DFT results

crystal  symmetry  theory  result
CdZnSe2  R3m  optB86b-vdW  unit cell volume (hexagonal axes, 12 atoms) 310.3 Å³
Au3PrTl2  P63/mmc  PBEsol  unit cell volume 268.9 Å³; number of formula units Z 2
Be2Ga4Sn2SiO14  P1  HSE06  unit cell volume 220.8 Å³; number of formula units Z 1
La<sub>2</sub>GaSn  #38  PBEsol  unit cell volume (Z = 2) 232.2 Å³
C2HCuN4O2  P212121  r2SCAN+rVV10  unit cell volume 458.8 Å³; number of formula units Z 4
ZrPdCuSn  #216  PBEsol  unit cell volume 270.2 Å³; number of formula units Z 4
HgZn<sub>5</sub>S<sub>5</sub>Se  #156  PBEsol  unit cell volume 248.1 Å³; number of formula units Z 1
beta-TaNO  #14  SevenNet-l3i5 (machine-learned potential)  unit cell volume (12 atoms) 130.9 Å³
ordered Mg<sub>0.5</sub>Zn<sub>0.5</sub>Se  #186  AM05  unit cell volume (8 atoms) 201.5 Å³; volume per atom 25.19 Å³
Li<sub>2</sub>Ta<sub>4</sub>O<sub>11</sub>  #167  r²SCAN  unit cell volume (hexagonal axes) 1225 Å³; number of formula units Z 6; volume per atom 12.01 Å³
B5P3Sb2  R3m  WC  unit cell volume (hexagonal axes, 30 atoms) 429.3 Å³; volume per atom 14.31 Å³
AlGe<sub>2</sub>N<sub>4</sub>  #122  r²SCAN  unit cell volume 320.0 Å³; number of atoms in the cell 28
CsRbC2O2  Cmcm  MS-B86bl  unit cell volume 529.1 Å³; number of atoms in the cell 24; volume per atom 22.05 Å³
Sc<sub>3</sub>HfZr<sub>2</sub>Ni<sub>6</sub>  #12  r2SCAN+rVV10  unit cell volume 377.3 Å³; number of formula units Z 2
K<sub>2</sub>BaSiSe<sub>4</sub>  #121  MACE-MPA-0 (machine-learned potential)  unit cell volume (16 atoms) 551.4 Å³
Sn<sub>5</sub>GeSi<sub>3</sub>C<sub>3</sub>  #8  HSE06  unit cell volume 488.2 Å³; number of atoms in the cell 24; volume per atom 20.34 Å³
SrBi  #63  PBEsol  unit cell volume 286.2 Å³; number of atoms in the cell 8
Cs<sub>6</sub>AuO<sub>2</sub>Br  #187  r²SCAN  unit cell volume (10 atoms) 378.2 Å³
LuInF<sub>4</sub>  #15  r²SCAN  unit cell volume (24 atoms) 426.2 Å³; volume per atom 17.76 Å³
In<sub>4</sub>Al<sub>3</sub>GaSb<sub>8</sub>  #119  PBEsol  unit cell volume 1016 Å³; number of atoms in the cell 32; volume per atom 31.75 Å³
LaRuOsSi2  I-4m2  HSE06  unit cell volume 177.2 Å³; number of formula units Z 2; volume per atom 17.72 Å³
CaPt<sub>3</sub>Ge  #99  r2SCAN+rVV10  unit cell volume (5 atoms) 91.45 Å³
Os<sub>2</sub>BSb  #4  PBE  unit cell volume 130.6 Å³; number of atoms in the cell 8
HfSn2SiO8  Immm  HSE06  unit cell volume 265.4 Å³; number of atoms in the cell 24
GaPb<sub>2</sub>BiO<sub>6</sub>  #225  SevenNet-l3i5 (machine-learned potential)  unit cell volume 555.7 Å³; number of formula units Z 4
Ga<sub>2</sub>Al<sub>2</sub>PAs<sub>3</sub>  #156  r²SCAN  unit cell volume (8 atoms) 177.7 Å³
corundum-type Mg<sub>4</sub>Ta<sub>2</sub>O<sub>9</sub>  -  LDA  unit cell volume (Z = 2) 312.9 Å³; volume per atom 10.43 Å³
W2CSi  P-6m2  PBEsol  unit cell volume 49.63 Å³; number of atoms in the cell 4
AgInSO  #10  GAM  unit cell volume (8 atoms) 153.2 Å³
SrAgTeBr  P4/nmm  PBEsol+D3(BJ)  unit cell volume 204.7 Å³; number of formula units Z 2
B2 HfCo  Pm-3m  PBEsol  unit cell volume (Z = 1) 30.45 Å³
MgSO4  Cmcm  PBE  unit cell volume 275.5 Å³; number of formula units Z 4; volume per atom 11.48 Å³